crystal & symmetry & functional & result \\
\hline
InGaS$_2$Te & Imm2 & r2SCAN meta-GGA & unit cell volume (Z = 4) 580.8 Å³ \\
In3GaO6 & R32 & MACE-MPA-0 (machine-learned potential) & unit cell volume (hexagonal axes) 742.2 Å³; number of formula units Z 6 \\
Zr$_2$WCr$_2$Mo & C2/m & GGA-PBEsol & unit cell volume 195.8 Å³; number of formula units Z 2 \\
Os$_2$BeB & P$\bar{6}$m2 & r2SCAN meta-GGA & cell volume V (4 atoms) 43.12 Å³ \\
AgPb2Nb3O10 & Imm2 & r2SCAN meta-GGA & cell volume V 1795 Å³; number of atoms in the cell 128 \\
CdZn$_3$O$_4$ & P3m1 & r2SCAN meta-GGA & unit cell volume (8 atoms) 102.4 Å³ \\
LiMn$_2$O$_2$(PO$_4$)$_2$ & P1 & r2SCAN+U & cell volume V 158.2 Å³; number of formula units Z 1 \\
Pd$_2$Pt$_7$AuAg & Cm & MACE-MPA-0 (machine-learned potential) & unit-cell volume 349.6 Å³; number of atoms in the cell 22 \\
Ni$_7$Sn$_4$ & P$\bar{6}$m2 & MACE-MPA-0 (machine-learned potential) & conventional cell volume (11 atoms) 163.1 Å³ \\
SrCu$_3$Si$_4$O$_{12}$ & Im$\bar{3}$ & MACE-MPA-0 (machine-learned potential) & cell volume V 357.8 Å³; number of atoms in the cell 40 \\
Ru3Cu4Co & Amm2 & SevenNet-l3i5 (machine-learned potential) & volume of the conventional unit cell (Z = 2) 204.7 Å³; volume per atom 12.79 Å³ \\
YAgSSe & R$\bar{3}$m & GGA-PBEsol & unit-cell volume (hexagonal axes) 536.2 Å³; number of atoms in the cell 24 \\